With r2SCAN+U, we obtain for monoclinic V₃Zn₂LiO₈ [C2/c] a magnetic moment of 0.00 μB per formula unit.
Calculations on Ba3AgZnP3 [P21/m] with r2SCAN+rVV10 yield a magnetic moment of 0.00 μB per formula unit.
With r2SCAN meta-GGA, we obtain for orthorhombic Tl₂Si₂O₅ [Pbcn] a magnetic moment of 0.00 μB per formula unit.
With r2SCAN+rVV10, we obtain for tetragonal Cu₄IBr₂Cl [P4̄2m] a magnetic moment of 0.00 μB per formula unit.
With DFT (PBE), we obtain for orthorhombic Mn₃Ba₂As₄ [I222] (remark: another spin order may be lower) a magnetic moment of 1.07 μB per formula unit.
With r2SCAN meta-GGA, we obtain for rhombohedral CaGeO₃ [R3̄c] a magnetic moment of 0.00 μB per formula unit.
With r2SCANh, we obtain for Ba2ZnMoO6 [Fm-3m] a magnetic moment of 0.00 μB per formula unit.
With r2SCAN+rVV10, we obtain for trigonal Cu₆AsP₂ [P3̄m1] a magnetic moment of 0.00 μB per formula unit.
Calculations on cubic CuCoAgW [F4̄3m] with DFT-LDA (remark: doubtful; another spin order may be lower) yield a magnetic moment of 0.58 μB per formula unit.
With r2SCAN meta-GGA, we obtain for tetragonal AlCo₄MoTi₂ [P4/mmm] a magnetic moment of 4.99 μB per formula unit.
Calculations on Zn3SeS2 [Cc] with r2SCAN meta-GGA yield a magnetic moment of 0.00 μB per formula unit.
With r2SCAN meta-GGA, we obtain for monoclinic Zr₈C₃N₂ [C2/m] a magnetic moment of 0.00 μB per formula unit.
Calculations on monoclinic FeNa₂S₂O₈ [C2/c] with PBE+U yield a magnetic moment of 0.00 μB per formula unit.
Calculations on Li3La2Bi3 [R-3m] with r2SCAN+rVV10 yield a magnetic moment of 0.00 μB per formula unit.
Calculations on triclinic RuY₃GdCl₅ [P1] with r2SCAN+U (remark: the magnetic order is undecided) yield a magnetic moment of 3.5 μB per formula unit.
With DFT-LDA, we obtain for AlB2-type CrB2 [P6/mmm] a magnetic moment of 0.29 μB per formula unit.
Calculations on tetragonal WRuO₅ [P4/nmm] with r2SCAN meta-GGA yield a magnetic moment of 0.10 μB per formula unit.
Calculations on cubic Pd₆Y₂B [Fm3̄m] with r2SCAN meta-GGA yield a magnetic moment of 0.00 μB per formula unit.
Calculations on triclinic Mo₂LiO₄ [P1̄] with r2SCAN+U yield a magnetic moment of 0.00 μB per formula unit.
With r2SCAN meta-GGA, we obtain for orthorhombic Be₃LiBO₅ [Pmn2₁] a magnetic moment of 0.00 μB per formula unit.
Calculations on tetragonal IrCo₃ [I4/mmm] with r2SCAN meta-GGA yield a magnetic moment of 6.87 μB per formula unit.
With r2SCAN meta-GGA, we obtain for orthorhombic Ir₄CaBa₂ [Immm] a magnetic moment of 0.59 μB per formula unit.
With r2SCAN meta-GGA, we obtain for PtSnS [Pca21] a magnetic moment of 0.00 μB per formula unit.
Calculations on monoclinic Al₂CuTi₃ [P2/m] with DFT (PBE) (remark: another spin order may be lower) yield a magnetic moment of 0.59 μB per formula unit.
With r2SCAN+D3, we obtain for hexagonal BiTeI [P6₃mc] a magnetic moment of 0.00 μB per formula unit.
Calculations on hexagonal PtNi₃Mg₂ [P6₃/mmc] with r2SCAN meta-GGA (remark: the magnetic order is undecided) yield a magnetic moment of 0.79 μB per formula unit.
With r2SCAN+U, we obtain for orthorhombic Na₂CuO₄H₄ [Pna2₁] a magnetic moment of 1.00 μB per formula unit.
With r2SCAN+rVV10, we obtain for tetragonal Cu₂Hf₄NaSi₄P₂Se₂Cl [I4/mmm] a magnetic moment of 0.00 μB per formula unit.
Calculations on tetragonal Y₃NaN₃ [P4/mmm] with r2SCAN meta-GGA (remark: the magnetic order is undecided) yield a magnetic moment of 0.74 μB per formula unit.
Calculations on FeAsO4 [I41md] with HSE06 hybrid DFT (remark: doubtful: the run may have ended in a false, metastable or unconverged electronic or spin state; other calculations of this phase find no net moment) yield a magnetic moment of 1.00 μB per formula unit.
Calculations on tetragonal Bi₂LaLiRb₂ [P4̄m2] with r2SCAN meta-GGA yield a magnetic moment of 0.00 μB per formula unit.
Calculations on orthorhombic Mn₂O₅P [Pnma] with r2SCAN+U yield a magnetic moment of 0.00 μB per formula unit.